Computed values

Within PBEsol+DMFT, a two-dimensional crystal of HfZrV₂Se₈ (C2/m) (layer count 1) is found to have an electronic heat capacity coefficient γ of 55.37 mJ/(mol K²).
Within DFT-r2SCAN, Y3RuZn2 (Cmmm) is found to have an energy above hull of 0.0 meV/atom, a cohesive energy of 4.00 eV/atom, a states at Fermi level of 0.61 per eV per atom, an unenhanced Sommerfeld coefficient of 8.64 mJ/(mol K²) and a density of 6.39 g/cm³.
Within DFT-r2SCAN, Ta₆NbRu₃ (P2₁/m) is found to have an energy above hull of 24 meV/atom, a cohesive energy of 7.63 eV/atom, a states at Fermi level of 0.48 per eV per atom, an unenhanced Sommerfeld coefficient of 11.3 mJ/(mol K²), a density of 14.9 g/cm³ and a formation energy with spin-orbit coupling of -0.328 eV/atom.
Within PBEsol+DMFT, LaCoC2 (P41) is found to have an electronic heat capacity coefficient γ of 2.612 mJ/(mol K²).
Mn3Mo (Immm) (-2.4% biaxial strain in the (001) plane, other dimensions held) was studied in PBEsol+DMFT, where its electronic heat capacity coefficient γ equals 45.04 mJ/(mol K²).
Cu₅ZnAl₂ (I4/mmm) was studied in DFT-r2SCAN, where its energy above hull equals 36 meV/atom, its cohesive energy equals 3.69 eV/atom, its states at Fermi level equals 0.24 per eV per atom, its unenhanced Sommerfeld coefficient equals 4.56 mJ/(mol K²) and its density equals 7.33 g/cm³.
ZrCu (P4/nmm) was studied in r2SCAN, quasi-harmonic to first order, at constant pressure, with the electrons' part, if any, where its heat capacity at constant pressure at 300 K by r2SCAN equals 49.2 J/(mol K).
TmPd₂Si₂ (I4/mmm) was studied in DFT-r2SCAN, where its energy above hull equals 0.0 meV/atom, its states at Fermi level equals 0.42 per eV per atom, its unenhanced Sommerfeld coefficient equals 4.95 mJ/(mol K²) and its density equals 8.75 g/cm³.